Calculated properties

Ga3NP2 in Imm2, -0.8% biaxial strain in the (001) plane / PBEsol / longest Ga bond length in the first coordination shell 2.339 angstrom / perpendicular strain ε_⊥ along the (001) normal 0.808 %